Within DFT-r2SCAN, tetragonal AlHgLi2 in P4/mmm is found to have a planar-surface α_s of 19 %, a plasmonic quality factor −ε_1/ε_2 at 350 nm of 2.94, a 350 nm reflectivity of 82 %, a visible light transmittance of a film 10 nm thick of 16 %, a reflectance difference between polarizations at 350 nm of 1 points and a ratio of the second-largest to the largest principal plasma energy of 1.

Within r2SCAN+rVV10, hexagonal Pb3Pu2Ca3 in P63/mcm is found to have a volumetric mass density of 8.12 g/cm^3, a formation energy with respect to competing phases of 50 meV atom⁻¹, a cohesive energy of 3.47 eV/atom and a Fermi-level density of states of 0.90 per eV per atom.